Computed values

Formula  Symmetry  Case  Method  Calculated E<sub>gap</sub> [eV]  measured
Rb<sub>2</sub>PbCuF<sub>6</sub>  I4/m  -  HSE06  3.8  -
VCoCuGa  F-43m  -  HSE06  0.0  -
ScGeS3  P-31m  -  HSE06  1.8  -
CaAuAs  Amm2  -  PBEsol  0.0  -
CaTi<sub>2</sub>O<sub>2</sub>(PO<sub>4</sub>)<sub>2</sub>  Fdd2  -  HSE06  4.4  -
BP  P6<sub>3</sub>/mmc  +0.75% biaxial strain in the (0001) plane  HSE06  1.2  unstrained BP (adamantine, F-43m): band gap = 2.0 eV (300 K)
MnRh<sub>2</sub>Al<sub>3</sub>  P4/mmm  -  LDA (VWN)  0.0  -
CeU<sub>4</sub>CN<sub>4</sub>  R-3m  -  HSE06  0.0  -